Simulation summary

| Crystal | measured | Method | Remark | Result |
|---|---|---|---|---|
| K (100)/InGaN2 (010) [wurtzite (10-10)] interface | - | r2SCAN+rVV10 with HSE06 band edges | this method failed a lab check: a barrier's change between two metals on one substrate | n-type barrier height 0.139 eV; p-type barrier height 1.45 eV |
| TiN on BAs(001) | - | r2SCAN with HSE06 band edges | this method failed a lab check: a barrier's change between two contacts on one III–V crystal; this method failed a lab check: a barrier's change between two nitrides or other such compounds on Si or Ge | n-type barrier height 1.69 eV; p-type barrier height 0.0728 eV |
| LaTe (100)/Cu3NbS4 (110) interface | - | r2SCAN+rVV10 with HSE06 band edges | this method failed a lab check: a barrier's change between two metals on one substrate | n-type barrier height 0.58 eV; p-type barrier height 2.00 eV |
| BaGe6 in contact with Si (110) | - | r2SCAN with HSE06 band edges | - | n-type barrier height 0.71 eV; p-type barrier height 0.41 eV |
| ScS (100)/GaAs (100) interface | - | r2SCAN+rVV10 with HSE06 band edges | this method failed a lab check: a barrier's change between two metals on one substrate | n-type barrier height 0.494 eV; p-type barrier height 0.812 eV |
| Fm-3m Pd(110) on Fm-3m Mg2Si(111) | - | r2SCAN+rVV10 with HSE06 band edges | this method failed a lab check: a barrier's change between two metals on one substrate | n-type barrier height 0.26 eV; p-type barrier height 0.28 eV |
| V3Si on Si(110), with segregated As | - | r2SCAN with HSE06 band edges | this method failed its lab check | n-type barrier height 0.32 eV; p-type barrier height 0.80 eV |
| Au in contact with InAs (110) | Au on InAs: Schottky barrier for holes = 0.47 eV (Fermi level above valence maximum at interface, from Schottky barrier data) | r2SCAN with HSE06 band edges | this method failed a lab check: a barrier's change between two contacts on one III–V crystal; this method failed a lab check: a barrier's change between two nitrides or other such compounds on Si or Ge | n-type barrier height -0.25 eV; p-type barrier height 0.50 eV |
| Ti5Ge3 in contact with 4H-SiC (000-1) | - | r2SCAN with HSE06 band edges | this method failed its lab check | n-type barrier height 1.54 eV; p-type barrier height 1.60 eV |
| EuSi2 on AlGaSb2(110) | - | r2SCAN with HSE06 band edges | this method failed a lab check: a barrier's change between two contacts on one III–V crystal; this method failed a lab check: a barrier's change between two nitrides or other such compounds on Si or Ge | n-type barrier height 0.501 eV; p-type barrier height 0.347 eV |
| Pm-3m TbHg(100) on C2/m Ga2O3(100) | - | r2SCAN+rVV10 with HSE06 band edges | this method failed a lab check: a barrier's change between two metals on one substrate; 4f levels left out | n-type barrier height -0.0197 eV; p-type barrier height 4.19 eV |
| film of TiN (001) on MgTiO3 (0001) (ilmenite structure) | - | r2SCAN+rVV10 with HSE06 band edges | - | n-type barrier height 0.75 eV |
| Zr2Si in contact with Si (110), with segregated Ag | - | r2SCAN with HSE06 band edges | this method failed its lab check | n-type barrier height 0.44 eV; p-type barrier height 0.67 eV |
| DyH2 (110)/Gd2O3 (110) interface | - | r2SCAN+rVV10 with HSE06 band edges | this method failed a lab check: a barrier's change between two metals on one substrate; 4f levels left out | n-type barrier height 0.91 eV; p-type barrier height 4.48 eV |
| a-Zn0.8Tm0.2O0.94N0.1/GaN | - | r2SCAN with hybrid band edges | a learned potential made the glass; this method failed a lab check: barrier for electrons; 4f levels left out | conduction band offset (Zn0.8Tm0.2O0.94N0.1 relative to GaN) -0.252 eV |
| NiZn on Si(110) | - | r2SCAN with HSE06 band edges | this method failed its lab check | n-type barrier height 0.49 eV; p-type barrier height 0.63 eV |
| Cu (111)/CaSe (100) interface | - | r2SCAN+rVV10 with HSE06 band edges | this method failed a lab check: a barrier's change between two metals on one substrate | n-type barrier height 0.869 eV; p-type barrier height 1.98 eV |
| a-Al0.5Si0.5O0.39N0.91/Si | - | r2SCAN with hybrid band edges | a learned potential made the glass; this method failed its lab check | conduction band offset (Al0.5Si0.5O0.39N0.91 relative to Si) 1.437 eV; valence band offset (barrier for holes) 2.355 eV |
| Cr3C (010)/AlN (10-10) interface | - | r2SCAN+rVV10 with HSE06 band edges | this method failed a lab check: a barrier's change between two metals on one substrate | n-type barrier height 2.47 eV; p-type barrier height 3.17 eV |
| 1L-MoSSe (S side down) in contact with Sn (100) | - | r2SCAN+rVV10 with HSE06 band edges | this method failed a lab check: a barrier's change between two contacts, against spectra | n-type barrier height 0.367 eV; p-type barrier height 1.58 eV |
| TaSi2 (10-10)/Ag2SiO3 (010) interface | - | r2SCAN+rVV10 with HSE06 band edges | this method failed a lab check: a barrier's change between two metals on one substrate | n-type barrier height 0.642 eV; p-type barrier height 1.38 eV |
| WSi2 in contact with Ga2AsP (110) | - | r2SCAN with HSE06 band edges | this method failed a lab check: a barrier's change between two contacts on one III–V crystal; this method failed a lab check: a barrier's change between two nitrides or other such compounds on Si or Ge | n-type barrier height 1.07 eV; p-type barrier height 0.74 eV |
| CoSi2 (110)/YNiSb (110) interface | - | r2SCAN+rVV10 with HSE06 band edges | this method failed a lab check: a barrier's change between two metals on one substrate | n-type barrier height 0.13 eV; p-type barrier height 0.28 eV |
| Fm-3m Cu(100) on Pnma CaTiO3(010) | - | r2SCAN+rVV10 with HSE06 band edges | this method failed a lab check: a barrier's change between two metals on one substrate | n-type barrier height 0.374 eV; p-type barrier height 3.55 eV |